First-principles data

With HSE, we obtain for monoclinic Pt2Se3Ta (#11) a calculated band gap with spin-orbit coupling of 0.00 eV. With HSE, we obtain for a random alloy of Cu2ZnSn0.25Ge0.75S4 (I-4) a calculated band gap with spin-orbit coupling of 1.71 eV and a calculated gap bowing of 0.21 eV. With HSE, we obtain for monoclinic AlMg15Te16 (#12) a calculated band gap with spin-orbit coupling of 2.88 eV. Calculations on WPt9Zn2 (P4/mmm) with r²SCAN yield a calculated band gap with spin-orbit coupling of 0.00 eV. Calculations on rhombohedral Cu3Pt3S8 (#166) with r²SCAN yield a calculated band gap with spin-orbit coupling of 0.00 eV. With r2SCAN+rVV10, we obtain for Na2CuAuTe2 (P-6m2) a calculated band gap with spin-orbit coupling of 0.10 eV. With r²SCAN, we obtain for orthorhombic CaPtSi2 (#63) a calculated band gap with spin-orbit coupling of 0.00 eV. Calculations on W2Ru3Ga (P4/mmm) with r²SCAN yield a calculated band gap with spin-orbit coupling of 0.00 eV. Calculations on monoclinic Ge5Ir2 (#15) with r²SCAN yield a calculated band gap with spin-orbit coupling of 0.00 eV. With r²SCAN, we obtain for TaV14Mo (Cmmm) a calculated band gap with spin-orbit coupling of 0.00 eV. Calculations on tetragonal Au3Cd5 (#140) with r²SCAN yield a calculated band gap with spin-orbit coupling of 0.00 eV. With r²SCAN, we obtain for monoclinic Ag8Au2Ga (#12) a calculated band gap with spin-orbit coupling of 0.00 eV. Calculations on Zr3Ir2CuGa2Al (Amm2) with r²SCAN yield a calculated band gap with spin-orbit coupling of 0.00 eV. Calculations on a random substitutional alloy of ZnxCd1−xS (x = 0.109) (#216) with HSE yield a calculated band gap with spin-orbit coupling of 2.18 eV and a calculated gap bowing of 0.55 eV. With r²SCAN, we obtain for BaCuOsO5 (C2/c) a calculated band gap with spin-orbit coupling of 0.00 eV. With r2SCAN+rVV10, we obtain for monoclinic I8K3Tl4 (#12) a calculated band gap with spin-orbit coupling of 0.00 eV.